With r2SCAN+rVV10, we obtain for CsRbMoSeS2 (space group C2/m, #12) a field gradient Vzz (Se) of 6.46 ×10²¹ V/m² and a field gradient's asymmetry (Se) of 0.64.
With r²SCAN, we obtain for SrBi7Ti6O24 (space group P1, #1) a net spin moment (with spin-orbit coupling) of 1.00 μB per formula unit.